Computed values

Crystal, Symmetry, Method, Remark, Result
SrPbAlTaO6, F-43m, hybrid DFT (HSE06), -, cell volume (40 atoms) 476.7 Å³
LaPdMnGe2, I-4m2, DFT (PBEsol), -, cell volume 186.9 Å³; number of formula units Z 2
SiH3BrClF, Pnma, rVV10, -, cell volume (28 atoms) 489.8 Å³
LaYRu2Ge2Si4, Amm2, DFT (r2SCAN), -, cell volume (20 atoms) 362.9 Å³
Sc3ReC4, Immm, DFT (r2SCAN), -, cell volume (16 atoms) 185.9 Å³
AgS, C2/c, PET-MAD-S 1.6 (machine-learned potential), -, cell volume 164.4 Å³; number of formula units Z 4
In2AlGaO6, R3, MACE-MPA-0 (machine-learned potential), -, cell volume (hexagonal axes) 329.8 Å³; number of formula units Z 3
Cs2ZnS2, Ibam, r²SCAN+rVV10, -, cell volume (20 atoms) 627.8 Å³
1T-TiSe2, -, DFT (LDA), -, cell volume (3 atoms) 60.11 Å³
Na2InScO4, P-3m1, MACE-MPA-0 (machine-learned potential), -, cell volume (8 atoms) 121.4 Å³; volume per atom 15.17 Å³
Ca2MgH6, P-3m1, HSE06+D3, -, cell volume (9 atoms) 100.5 Å³
K4Na2AsSb, P-6m2, r²SCAN+rVV10, -, cell volume (8 atoms) 274.1 Å³
Li2MgSe2, P-3m1, r²SCAN+rVV10, -, cell volume (Z = 1) 92.50 Å³; volume per atom 18.50 Å³
Mg2RuH4, Cmcm, DFT (r2SCAN), -, cell volume 280.6 Å³; number of atoms in the cell 28; volume per atom 10.02 Å³
hexagonal TaB2, -, N12, -, cell volume (Z = 1) 27.40 Å³; volume per atom 9.133 Å³
Sr6MgZn, I4/mmm, DFT (r2SCAN), -, cell volume 710.9 Å³; number of atoms in the cell 16; volume per atom 44.43 Å³
CdGe6Te7, Cm, r²SCAN+rVV10, -, cell volume 760.5 Å³; number of formula units Z 2
La2AlSi, Pmc21, vdW-DF3-opt2, -, cell volume 215.2 Å³; number of formula units Z 2
NbRh2Co, Ama2, HSE12, "doubtful: the cells may be in different spin or electronic states, so their differences needn't come from the stated change", cell volume (16 atoms) 214.1 Å³
Co3N, P-6m2, DFT (r2SCAN), -, cell volume 37.37 Å³; number of formula units Z 1; volume per atom 9.343 Å³
oP10-CrB4, -, DFT (r2SCAN), -, cell volume 73.15 Å³; number of atoms in the cell 10
Rh2Al2Sn, P-3m1, DFT (r2SCAN), -, cell volume 83.62 Å³; number of formula units Z 1
Sb3GaS3Se3, R3, SevenNet-l3i5 (machine-learned potential), doubtful: it relaxed to a cell whose proportions differ from the given one's by over 8%, "cell volume (hexagonal axes, 30 atoms) 876.3 Å³"
MoRuGe2, P21, DFT (PBEsol), -, cell volume 116.6 Å³; number of atoms in the cell 8
wurtzite-stannite Cu2CdSiS4, -, r²SCAN-L, -, cell volume (16 atoms) 308.0 Å³
Si2GeSn, P-4m2, GFN1-xTB (tight binding), -, cell volume (4 atoms) 99.79 Å³; volume per atom 24.95 Å³
Ti3CN2, Immm, DFT (r2SCAN), -, cell volume (Z = 2) 116.2 Å³
SrZrIrAl, F-43m, rSCAN, -, cell volume (Z = 4) 310.7 Å³
WNi2, Cmcm, r²SCAN+rVV10, -, cell volume (12 atoms) 143.8 Å³
Na5Cd2As3, I4/mmm, PET-OMat-S (machine-learned potential), -, cell volume (Z = 2) 488.2 Å³
Mg3CdSe2Te2, R3m, r²SCAN+SOC, -, cell volume (hexagonal axes) 730.9 Å³; number of atoms in the cell 24
Cu2AlTeI3, Cm, HSE06+D3, -, cell volume (Z = 2) 408.5 Å³